We ran r2SCAN+rVV10 on Pd2P3S (space group Pbcn) and found that its unit cell volume is 835.2 Å³ and its number of atoms in the cell is 48. When Fe5Cd (space group Cmmm) is calculated with HISS (remark: doubtful), the volume of the conventional unit cell (Z = 2) is 176.6 Å³. We ran r²SCAN on Zr3AlC (space group Pm-3m) and found that its unit cell volume (Z = 1) is 92.25 Å³. When MgBe2As2 (space group P-3m1) is calculated with HSEsol, the unit-cell volume is 77.85 Å³, the number of atoms in the cell is 5 and the volume per atom is 15.57 Å³. When BaThO3 (space group Imma) is calculated with r2SCANh, the cell volume (Z = 4) is 365.2 Å³ and the volume per atom is 18.26 Å³. When cubic ScPb2TaO6 (space group Fm-3m) is calculated with SevenNet-0 (machine-learned potential), the unit cell volume is 553.3 Å³ and the number of atoms in the cell is 40. We ran GGA-PBEsol on TiTaMo2 (space group P4/mmm) and found that its unit cell volume (4 atoms) is 63.39 Å³ and its volume per atom is 15.85 Å³. We ran r2SCAN+rVV10 on CuNiCoSnS4 (space group P2_1/c) and found that its cell volume V is 605.8 Å³ and its number of atoms in the cell is 32.